formula; symmetry; system; method; remark; result
Se₂S; P2₁; valence-band holes; HSE06 with spin–orbit coupling; -; "highest power factor over relaxation time (300 K) 6.4 ×10¹⁰ W/(m K² s); highest power factor over relaxation time (600 K) 22 ×10¹⁰ W/(m K² s); highest power factor over relaxation time (900 K) 41 ×10¹⁰ W/(m K² s)"
Mo₂Li₂O₇; P1̄; -; r2SCAN+U+rVV10; -; calculated band gap 3.36 eV
Ti2GeO3; Amm2; -; r2SCAN+U; -; volume 13.1 Å³/atom
SnMg₂GeO₆; P3̄1c; NM calculation; r2SCAN+U+rVV10; -; formation energy -2.42 eV/atom
CdRbBrCl₂; P4/mbm; (221)-oriented surface; r2SCAN+rVV10; -; surface energy 0.36 J/m2
HfZrSi4C6; Cm; -; HSE06; -; "density 5.222 g/cm³; mean distance to the nearest neighbour 1.927 Å; lattice constant a 5.570 Å; lattice constant b 9.889 Å; lattice constant c 5.569 Å; β of the conventional cell 109.7 °"
Np₂SrN₄; I4₁/amd; -; r2SCAN shifted to the HSE06 gap; -; "refractive index at long wavelengths 2.56; electronic permittivity 6.54; refractive index at 589 nm 2.90; birefringence at long wavelengths 0.444; birefringence at 589 nm 0.466; onset of direct absorption at 1 per μm 2.40 eV"
CrRhGeO6; P42nm; at 300 K; r2SCAN+U; -; "frequency below which heat is carried in 100 nm grains (50%) 137 cm-1; frequency below which heat is carried in 100 nm grains (90%) 264 cm-1"
Ta₅Ti₂; I4/mmm; -; GAM; -; volume 18.1 Å³/atom
rutile MnF₂; P4₂/mnm; -; PBE+U; the highest of several in any direction; LO phonon at Γ 456 cm⁻¹
PdBi₁₄Br₁₆; P1̄; -; r2SCAN+rVV10; -; "elastic constant (C24) 2.2 GPa; elastic constant (C25) -2.0 GPa; elastic constant (C26) 0.1 GPa; elastic constant (C34) 1.5 GPa; elastic constant (C35) 0.7 GPa; elastic constant (C36) 2.1 GPa"
GaIn₂NaBr₄; P2/m; -; OFR2; -; formation energy -0.96 eV/atom